First-principles data

compound & symmetry & system & theory & remark & result \\
\hline
AlP3O9 & Cc, no. 9 & - & DFT-r2SCAN & - & bulk modulus 76 GPa \\
BaCu9Si4 (barium copper silicide) & I4/mcm, no. 140 & - & DFT-r2SCAN & metallic, and in good metals electrons carry most of the heat & bulk over shear modulus 1.70; longitudinal sound speed 5.74 km/s; transverse sound speed 3.30 km/s; mean sound speed 3.66 km/s; Debye temperature 454 K; minimum lattice thermal conductivity 1.2 W/(m K) \\
CuHg2InS4 & Pmn21 & (210) surface & DFT-r2SCAN & - & surface energy 0.33 J/m2 \\
RbAu3Ga2 intermetallic & Pnma, no. 62 & - & DFT-r2SCAN & - & interband ε2 (0.5 eV) 67; interband ε2 (0.75 eV) 56; interband ε2 (1 eV) 33; interband ε2 (1.25 eV) 29; interband ε2 (1.5 eV) 21; interband ε2 (2 eV) 18 \\
Nb2V3W2 intermetallic & C2/m, no. 12 & - & DFT-r2SCAN & - & electrons per atom (filled shells, Nb 4d) 4.4; band centre from the Fermi level (filled shells, Nb 4d) -1.83 eV; electrons per atom (filled shells, V 3d) 3.9; band centre from the Fermi level (filled shells, V 3d) -1.39 eV; electrons per atom (filled shells, W 5d) 5.0; band centre from the Fermi level (filled shells, W 5d) -2.34 eV \\
HfS (hafnium sulfide) & I41md, no. 109 & - & DFT (LDA) & - & volume 16.3 Å³/atom \\
LiCa2CuO4 & P4/mmm & - & N12 & without LO-TO splitting & highest zone-center phonon frequency 635 cm-1 \\
PdCu2Al intermetallic & P4/mmm, no. 123 & - & LAK & - & density of states within about 0.2 eV of the Fermi level 0.389 states/eV per atom; mean Fermi velocity 6.928 10⁵ m/s \\
elpasolite Cs2NaYF6 & Fm-3m, no. 225 & - & DFT-HSE06 & - & calculated least direct gap 9.30 eV; calculated band gap with spin-orbit coupling 9.28 eV \\
ordered Sr0.5Ca0.5AgBi(11-1) surface & P21/m, no. 11 & - & r2SCAN+rVV10 & - & surface energy 0.70 J/m2 \\
NiRuS4 & P21/c & - & DFT-r2SCAN & - & mean Bader basin volume (Ni) 10.4 Å³; mean Bader basin volume (Ru) 13.8 Å³; mean Bader basin volume (S) 16.6 Å³ \\
BaSrHgAs2 (barium strontium mercury arsenide) & Cmc21, no. 36 & - & r2SCAN+rVV10 & - & calculated least direct gap 0.43 eV; calculated band gap with spin-orbit coupling 0.40 eV \\
KNdS2 (potassium neodymium sulfide) & R-3m, no. 166 & sulfur interstitial, in the growth environment that most promotes this defect & r2SCAN+rVV10 with HSE06 band edges & further charges may be stable & formation energy with Fermi level at valence band top (charge +3) 0.55 eV; formation energy with Fermi level at valence band top (charge +2) 0.23 eV; formation energy with Fermi level at valence band top (charge +1) 0.88 eV; formation energy with Fermi level at valence band top (charge 0) 1.33 eV; formation energy with Fermi level at valence band top (charge -2) 7.01 eV \\
half-Heusler HfIrSb & - & - & DFT-r2SCAN & - & largest Pockels coefficient 1.77 pm/V; largest n3r 95.5 pm/V; largest n3r over the permittivity along the field 4.76 pm/V; refractive index 3.781 \\
Sc4B3Bi & Cmme, no. 67 & - & DFT-r2SCAN & - & volume 17.0 Å³/atom \\
W3Ta intermetallic & Pmm2, no. 25 & - & DFT-HSE06 & - & formation energy 0.11 eV/atom \\
Tl2V3HS6 & P63/mcm, no. 193 & - & r2SCAN+rVV10 & - & largest atomic moment 0.76 μB; magnetisation 0.00 T; size of the spin polarisation at Fermi level 0.00 %; lead of parallel spins over the best other order -22.7 meV per magnetic atom \\
Cu3Au-type Ni3Sn & - & temp. 600 K & DFT-r2SCAN & metallic, and in good metals electrons carry most of the heat; by r2SCAN, their part is 20 W/(m K) at 300 K; the lattice part leaves out scattering by electrons, so may be too high & lattice thermal conductivity 5.1 W/(m K); isotopically pure lattice thermal conductivity 5.2 W/(m K); lattice thermal conductivity in 100 nm grains 4.3 W/(m K); lattice thermal diffusivity 1.6 mm²/s; isochoric heat capacity 3.25 MJ/(m³ K); heat capacity weighted anharmonic linewidth percent of frequency 2.6 \\
ordered LuSBr0.5I0.5 & Pmm2, no. 25 & - & rVV10 & - & bulk modulus 27 GPa \\
Fe4CuZn5 & P4/mmm & - & DFT-r2SCAN & - & bulk modulus 135 GPa \\
SrPdIn4 intermetallic & Cmcm, no. 63 & - & DFT-r2SCAN & - & shear modulus 28.2 GPa; Young's modulus 72.4 GPa; Poisson ratio 0.29; density 7.33 g/cm³; hydrostatic bulk modulus 56.0 GPa; universal anisotropy index 0.51 \\
ZrAgAl intermetallic & - & (001)-oriented slab, ~11 Å thick, indexed on the ordered crystal's axes, outermost Ag replaced by Cu & DFT-r2SCAN & - & calculated band gap 0.00 eV \\
Ru3Sb2 (ruthenium antimonide) & P-3m1, no. 164 & - & DFT-r2SCAN & - & lowest optical phonon at the zone centre (negative if imaginary) 98.48 cm⁻¹ \\
Pb3Bi(PO4)3 & Cc, no. 9 & - & DFT-r2SCAN & - & lattice constant a 10.427 Å; lattice constant b 14.722 Å; lattice constant c 9.016 Å; cell angle β 125.27 degrees \\
ordered W0.5Mo0.5Se0.75Te1.25 & P3m1, no. 156 & -4.5% biaxial strain in (0001), no Poisson relaxation & r2SCAN+rVV10 & - & mean distance to the nearest neighbour 2.605 Å; shortest distance from W to its first shell of neighbours 2.523 Å; longest distance from W to its first shell of neighbours 2.698 Å \\
amorphous Si80La15Zr5 oxynitride with 35% N & - & - & r2SCAN+rVV10 & a learned potential made the glass & electronic dielectric constant 3.30; static dielectric constant 10.0 \\
TaSbRh6 & P4/mmm, no. 123 & 1/1 SL & DFT-r2SCAN & - & volume 14.8 Å³/atom \\
GaAl2Sb3 & Cc & O on Sb's site, site 4a at 0.12 0.25 0.88 & r2SCAN+rVV10 with HSE06 band edges & further charges may be stable & zero phonon line (electron capture at charge +1) 0.99 eV; relaxation energy (electron capture at charge +1) 0.37 eV; mean phonon energy (electron capture at charge +1) 15 meV; lower bound on the Huang Rhys factor (electron capture at charge +1) 25.1; classical barrier to nonradiative capture (electron capture at charge +1) 0.25 eV; emission peak if radiative (electron capture at charge +1) 0.62 eV \\
Sr3Mn2WO9 (strontium manganese tungsten oxide) & P-3m1, no. 164 & - & r2SCAN+U & - & absorption of a small sphere in water (400 to 700 nm) 12 μm²/μm³; absorption of a small sphere in water (700 to 1350 nm) 7.0 μm²/μm³ \\
CoNiAs4 (cobalt nickel arsenide) & P2/m, no. 10 & - & DFT-r2SCAN & - & elastic constant (C44) 67.5 GPa; elastic constant (C55) 123 GPa; elastic constant (C66) 120 GPa; elastic constant (C15) 1.8 GPa; elastic constant (C25) 3.2 GPa; elastic constant (C35) -1.8 GPa \\
Ir2CoGa4 intermetallic & R-3m, no. 166 & neutral antisite iridium on the gallium sublattice (11-fold site), 28-atom supercell & DFT-r2SCAN & - & mean outward shift of the defect site's first shell of neighbours 0.002 Å; largest shift of a host atom 0.073 Å \\
AgCrF4 (silver chromium fluoride) & Cmmm, no. 65 & - & r2SCAN + spin-orbit coupling & - & orbital moments (spins along b, Cr) -0.030 μB; orbital moments (spins along a, Cr) -0.029 μB \\